Calculated properties

GeScInS4 (R3m) by LDA -> cell volume V (hexagonal axes) 428.5 Å³, number of formula units Z 3